| Formula | Space group | Theory | Electron-phonon coupling λ in r2SCAN |
|---|---|---|---|
| tetragonal RbPtTl | P4/nmm | linear response in r2SCAN | 0.22 |
| cubic Lu3Th | Pm-3m | linear response in r2SCAN | 0.61 |